Calculated properties

r²SCAN predicts that Sc3ZrIn [C2/m, no. 12] has an unsigned quadrupole coupling constant (QCC) of In of 186 MHz and a frequency of the uppermost In NQR line of 30.4 MHz.